gallium arsenide, point defect Vac_{As} by HSE06 (remark: v_As can rearrange into a lower defect; shallow levels aren't counted) => highest thermodynamically stable charge state 3 e, lowest stable charge state q_min -1 e
hafnon (hafnium silicate), (P_{Si}–Vac_{O}) defect complex by HSE06 (remark: shallow levels aren't counted) => highest thermodynamically stable charge state 3 e, lowest stable charge state q_min -3 e
2H-WSe2 in P63/mmc, O on Se's site next to P on Se's site by HSE06 (remark: shallow levels aren't counted) => highest thermodynamically stable charge state 0 e, lowest stable charge state q_min -1 e
HZO in #7, (Sc_{Hf}–Vac_{O}) defect complex, ordered alloy phase by HSE06 (remark: shallow levels aren't counted) => highest thermodynamically stable charge state 2 e, lowest stable charge state q_min -3 e
anatase TiO2 in I41/amd, Mg on Ti's site next to interstitial H by HSE06 (remark: the host may rearrange around Mg_Ti–H_i(+2); shallow levels aren't counted) => highest thermodynamically stable charge state 2 e
4H-silicon carbide in #186, (Ge_{Si}–Mg_{Si}) defect complex by HSE06 (remark: shallow levels aren't counted) => highest thermodynamically stable charge state 1 e, lowest stable charge state q_min -2 e
CuAu-I ordered InGaAs2 in P-4m2, Si on In's site next to a vacancy of As, an ordered alloy by HSE06 (remark: shallow levels aren't counted) => highest thermodynamically stable charge state 2 e
aluminum nitride, (Ge_{Al}–O_{N}) defect complex by HSE06 (remark: shallow levels aren't counted) => highest thermodynamically stable charge state 2 e, lowest stable charge state q_min -2 e